With r²SCAN+U, we obtain for F8 Li2 U1 Y1 (I-4) an E above hull of 35 meV per atom and a calculated density of 5.33 g/cc.
With r²SCAN+rVV10, we obtain for C24H36N2O6 (P-1) an E above hull of 111 meV per atom, a cohesive energy of 4.65 eV/atom and a calculated density of 1.36 g/cc.
With r²SCAN, we obtain for O4 Sc2 Sr1 (Fd-3m) an E above hull of 63 meV per atom, a cohesive energy of 6.62 eV/atom and a calculated density of 4.05 g/cc. Experimentally, O4 Sc2 Sr1 (Pnma) has a density of 4.59 g/cm³.
Calculations on Ba4 C1 Ca1 Cu2 O9 (Amm2) with r²SCAN yield an E above hull of 0.0 meV per atom, a cohesive energy of 5.32 eV/atom and a calculated density of 5.33 g/cc.
With r²SCAN+rVV10, we obtain for As2 Fr2 In2 O1 (C2/m) an E above hull of 0.0 meV per atom, a calculated density of 6.59 g/cc and a formation energy with SOC of -0.915 eV/atom.
Calculations on (NH4)2Cu2P6O18·8H2O (P-1) with r²SCAN+U+rVV10 yield an E above hull of 19 meV per atom and a calculated density of 2.37 g/cc.
With r²SCAN+rVV10, we obtain for Fr2 Nb1 Ni1 S4 (Fddd) an E above hull of 7 meV per atom, a calculated density of 4.86 g/cc and a formation energy with SOC of -1.230 eV/atom.
With r²SCAN+rVV10, we obtain for K3Y3PaS8 (R-3m) an E above hull of 21 meV per atom, a cohesive energy of 5.28 eV/atom, a calculated density of 3.52 g/cc and a formation energy with SOC of -2.131 eV/atom.
Calculations on Mg2SnS4 (P4122) with r²SCAN yield an E above hull of 12 meV per atom, a cohesive energy of 3.80 eV/atom, a calculated density of 3.25 g/cc and a formation energy with SOC of -1.155 eV/atom. Experimentally, Mg2SnS4 (orthorhombic, Pnma) has a density of 3.237 g/cm³ (single crystal, calculated from X-ray cell).
Calculations on Ag3Cl2F (I4/mmm) with r²SCAN yield an E above hull of 15 meV per atom, a cohesive energy of 2.81 eV/atom and a calculated density of 5.94 g/cc.
With r²SCAN+rVV10, we obtain for Ca2 S6 Sr1 U1 (R3) an E above hull of 115 meV per atom, a cohesive energy of 5.02 eV/atom, a calculated density of 3.76 g/cc and a formation energy with SOC of -1.954 eV/atom.
With r²SCAN+rVV10, we obtain for Cl5 Li1 Sc1 Tl1 (C2/c) an E above hull of 35 meV per atom, a cohesive energy of 3.92 eV/atom, a calculated density of 3.45 g/cc and a formation energy with SOC of -2.056 eV/atom.
Calculations on Cl3 La3 O6 Te1 (P63/m) with r²SCAN yield an E above hull of 0.0 meV per atom, a cohesive energy of 5.49 eV/atom, a calculated density of 5.78 g/cc and a formation energy with SOC of -2.796 eV/atom.
With r²SCAN+rVV10, we obtain for Ca1 Cs2 I6 Pu1 (Fm-3m) an E above hull of 53 meV per atom, a cohesive energy of 3.28 eV/atom and a calculated density of 4.58 g/cc.
Calculations on Mg2 Pa1 Te6 Tl3 (C2/m) with r²SCAN+rVV10 yield an E above hull of 0.0 meV per atom, a cohesive energy of 3.49 eV/atom, a calculated density of 7.09 g/cc and a formation energy with SOC of -0.746 eV/atom.
With r²SCAN, we obtain for K4 O4 Po1 (P-1) an E above hull of 7 meV per atom, a cohesive energy of 3.30 eV/atom, a calculated density of 3.73 g/cc and a formation energy with SOC of -1.355 eV/atom.
Calculations on Cd2 Na3 O6 Ru1 (C2/m) with r²SCAN yield an E above hull of 12 meV per atom, a cohesive energy of 3.86 eV/atom and a calculated density of 5.53 g/cc.
Calculations on Br6 Na4 Sr1 (Cmcm) with r²SCAN+rVV10 yield an E above hull of 10 meV per atom, a cohesive energy of 3.36 eV/atom and a calculated density of 3.64 g/cc.
Calculations on Ba2 S5 Zn1 Zr1 (Cmc21) with r²SCAN+rVV10 yield an E above hull of 24 meV per atom, a cohesive energy of 5.00 eV/atom and a calculated density of 4.41 g/cc.
Calculations on C24H26N2O2Si2 (P-1) with r²SCAN+rVV10 yield an E above hull of 318 meV per atom, a cohesive energy of 4.89 eV/atom and a calculated density of 1.25 g/cc.
Calculations on C24H20BrNO3 (P1) with r²SCAN+rVV10 yield an E above hull of 223 meV per atom, a cohesive energy of 5.14 eV/atom and a calculated density of 1.53 g/cc.
Calculations on C5H9LuN2O8 (C2221) with r²SCAN+rVV10 yield an E above hull of 121 meV per atom, a cohesive energy of 4.94 eV/atom and a calculated density of 2.69 g/cc.
With r²SCAN+rVV10, we obtain for Br6 In1 Pb1 Pu1 (P-31c) an E above hull of 50 meV per atom, a cohesive energy of 3.37 eV/atom, a calculated density of 5.16 g/cc and a formation energy with SOC of -1.284 eV/atom.
With r²SCAN+rVV10, we obtain for Ca11 In1 Sb9 (Iba2) an E above hull of 0.0 meV per atom, a cohesive energy of 3.66 eV/atom, a calculated density of 4.43 g/cc and a formation energy with SOC of -1.172 eV/atom. Experiment gives it a density of 4.38 g/cm³ (orthorhombic, X-ray density).